Simulation summary

## MgSnAsP (space group I212121), Sb_Sn center
DD-RSH-CAM results
charge-state transition level (+/0) referenced to the VBM: 1.61 eV
charge-state transition level (+/0) under the CBM: 0.25 eV

## Zr3NiPt2Zn2Al (space group Amm2)
r2SCAN meta-GGA results
interband ε_2 at 0.5 eV: 75
interband ε_2 at 0.75 eV: 41
interband ε_2 at 1 eV: 27
interband ε_2 at 1.25 eV: 24
interband ε_2 at 1.5 eV: 28
interband ε_2 at 2 eV: 28

## orthorhombic LaLuO3 (100)/tetragonal SnO2 (100) interface
r2SCAN+rVV10 results
interfacial work of separation: 2.14 J m⁻²
shortest interatomic distance across the interface: 2.02 Å
potential step due to the interface dipole: -1.77 eV

## Ga2NAs (space group P-4m2), shear strain of +3% between the [110] and [001] directions
r2SCAN meta-GGA results
lowest optical-branch frequency at the BZ center (negative for an imaginary mode): 68.65 cm^-1

## Zn5Fe5GaGeS16 (space group P1)
r2SCAN meta-GGA results
largest local moment: 3.73 μB
magnetisation μ_0M: 0.49 T

## K2Sn2O3 (space group I213)
HSE06 + spin-orbit coupling results
Seebeck coefficient S (undoped, DOS scattering, 900 K): 954 μV K⁻¹

## Cu2Au8Zn3 (space group Cmmm)
r2SCAN meta-GGA results
DOS at E_F with SOC: 0.25 per eV per atom

## SiO2 (101) (P41212)/rhombohedral MoS2 (0001) interface
r2SCAN+rVV10 results
interfacial work of separation: 0.106 J m⁻²
shortest interatomic distance across the interface: 1.60 Å
potential step due to the interface dipole: 0.650 eV

## CaLaRh2As2 (space group Imm2)
r2SCAN meta-GGA results
average QTAIM atomic volume of Ca: 13.8 Å³
average QTAIM atomic volume of La: 21.3 Å³
average QTAIM atomic volume of Rh: 23.3 Å³
average QTAIM atomic volume of As: 23.6 Å³

## In0.0625Al0.5Ga0.4375As/Al0.125Ga0.875As on AlAs0.75P0.25(001)
HSE06 + spin-orbit coupling results
conduction band offset of Al0.125Ga0.875As with respect to In0.0625Al0.5Ga0.4375As: -0.185 eV
valence band offset of In0.0625Al0.5Ga0.4375As with respect to Al0.125Ga0.875As: -0.188 eV
computed energy gap of In0.0625Al0.5Ga0.4375As: 1.85 eV
computed energy gap of Al0.125Ga0.875As: 1.47 eV

## K2CeTa5O15 (space group P4/mbm)
r2SCAN+U results
elastic constant C11: 321 GPa
elastic constant C12: 113 GPa
elastic constant C13: 82.9 GPa
elastic constant C33: 447 GPa
elastic constant C44: 79.1 GPa
elastic constant C66: 120 GPa

## Sc3Cu4Ge2Si2 (space group Immm)
r2SCAN meta-GGA results
mean imaginary part of the interband dielectric function from 800 to 2500 nm: 20

## NdZnPO (space group R-3m)
r2SCAN meta-GGA results
remark: without LO-TO splitting
maximum zone-center phonon frequency (no LO-TO splitting): 437 cm^-1

## In2AlF5 (space group P4/mmm)
r2SCAN meta-GGA results
average QTAIM charge of In: 0.94 e
average QTAIM charge of Al: 2.64 e
average QTAIM charge of F: -0.90 e

## Sc2PtCuAl4 (space group Amm2)
r2SCAN meta-GGA results
modulus of rigidity (G): 71.8 GPa
Young's modulus (Y): 178 GPa
negative ratio of transverse to axial strain: 0.24
density: 5.65 g cm⁻³
bulk modulus under hydrostatic loading: 115 GPa
universal anisotropy: 0.61

## Ni2Se3O8 (space group C2/c)
HSE06 hybrid DFT results
computed direct band gap: 4.61 eV

## Nb3Ir2Pt (space group P4/mmm)
r2SCAN meta-GGA results
V/N: 16.0 Å^3/atom

## Mg2AuGaSe4 (space group I-42m), 4 GPa
HSE06 hybrid DFT results
unit cell dimension a: 5.858 Å
c lattice constant: 11.14 Å
density: 5.481 g cm⁻³
mean nearest-neighbour distance: 2.439 Å
min. Mg–1NN distance: 2.512 Å
distance from magnesium to the furthest atom in its first coordination sphere: 2.512 Å

## (C6H18N2)Cl2 (space group P-1)
HSE06 hybrid DFT results
computed direct band gap: 7.06 eV
computed E_gap with SO coupling: 6.96 eV

## PtSiS (space group Pca21)
r2SCAN meta-GGA results
energy separation ΔE to the next valence band: 0.00 eV

## Ga2SiS (space group I-42d)
r2SCAN meta-GGA results
frequency of the highest polar LO mode: 418 cm^-1

## rutile tin dioxide (space group P42/mnm), N_O–Al_Sn pair
HSE06 hybrid DFT results
remark: Al_Sn–N_O(+3) has rearranged away from the named sites
binding energy E_b (Fermi level in the middle of the gap, > 0 is attractive): 1.43 eV

## TbErAc2O6 (space group P21/c)
r2SCAN meta-GGA results
remark: 4f levels left out
energy above the convex hull: 0.0 meV atom⁻¹
density: 9.15 g cm⁻³

## CuCoMnSe3 (space group P21/m)
r2SCAN+rVV10 results
μ_Cu: -0.08 μB
μ_Co: -2.06 μB
μ_Mn: 3.77 μB